[r2SCAN] NaV3S6 (space group P-1, No. 2): magnetic moment = 0.00 μB/formula unit
[PBEsol] CeRhAg2In3 (space group P-4m2, No. 115) (remark: another spin order may be lower): magnetic moment = 0.75 μB/formula unit
[r2SCAN] Be2SiO4 (space group R-3, No. 148): magnetic moment = 0.00 μB/formula unit
[WC] Co8Si3Ge (space group Pm, No. 6) (remark: another spin order may be lower): magnetic moment = 1.87 μB/formula unit
[r2SCAN] Si(CN2)2 (space group P-4n2, No. 118): magnetic moment = 0.00 μB/formula unit
[r2SCAN] Cs2ZrMo(CN)6 (space group Fm-3m, No. 225): magnetic moment = 0.00 μB/formula unit
[r2SCAN] PtAgC (space group P3m1, No. 156): magnetic moment = 0.00 μB/formula unit
[PBE+U] MgAg5VO6 (space group P-31c): magnetic moment = 0.00 μB/formula unit
[r2SCAN] AlBN2 (space group P2, No. 3): magnetic moment = 0.00 μB/formula unit
[r2SCAN+U] Ca7Fe8BTe8O48 (space group P1, No. 1) (remark: the magnetic order is undecided): magnetic moment = 33.00 μB/formula unit
[RPBE] rhombohedral LaMnO3: magnetic moment = 4.0 μB/formula unit
[r2SCAN+rVV10] BeHPO4·2H2O (space group P1, No. 1): magnetic moment = 0.00 μB/formula unit
[HSE06] TaCo2Al (space group Fm-3m): magnetic moment = 2.0 μB/formula unit
[B1WC] Ca2MnN2 (space group C2/m): magnetic moment = 0.00 μB/formula unit
[PBE] U4Ge2C3 (space group P4/mmm, No. 123): magnetic moment = 0.00 μB/formula unit
[r2SCAN] Tl2Bi2SnSe6 (space group P-31m, No. 162): magnetic moment = 0.00 μB/formula unit
[PBEsol] V2RuNi2Si4 (space group P3m1, No. 156) (remark: another spin order may be lower): magnetic moment = 0.92 μB/formula unit
[r2SCAN+U] NiVF4 (space group P21/c, No. 14): magnetic moment = 0.00 μB/formula unit
[PBE] cubic CaMnO3: magnetic moment = 0.00 μB/formula unit
[PBEsol] MnFeCo3Ni3 (space group R-3m, No. 166) (remark: another spin order may be lower): magnetic moment = 11.72 μB/formula unit
[r2SCAN] U3N5 (space group C2/c, No. 15): magnetic moment = 3.00 μB/formula unit
[PBEsol] TiCrO2 (space group P-3m1, No. 164) (remark: another spin order may be lower): magnetic moment = 3.97 μB/formula unit
[r2SCAN] Ba2CeBiO6 (space group R-3): magnetic moment = 0.00 μB/formula unit
[r2SCAN] SrCu2RhN3 (space group Pmm2): magnetic moment = 0.00 μB/formula unit